Computed values

Q: What does DFT-r2SCAN give for NbS2Sn2 (R3m, rhombohedral) (wavelength: 633, thickness: 10)?
A: The least plasma energy over polarisations is 2.81 eV, the ratio of the second-greatest to the greatest of the three principal plasma energies is 1, the width of the clear window above the lowest plasmon is 0.00 eV, the reflectance at 633 nm is 60 %, the plasmonic quality −ε1/ε2 at 633 nm is 0.38 and the lightness L* is 81.